Calculated properties

With vdW-DF-cx, we obtain for Ag₄Br₃I (Pm3̄m) a unit cell volume of 197.8 Å³, a number of atoms in the cell of 8 and a volume per atom of 24.73 Å³. With r²SCAN+rVV10, we obtain for Ti₃Ru₃AsP₂ (Cm) a unit cell volume (36 atoms) of 499.7 Å³.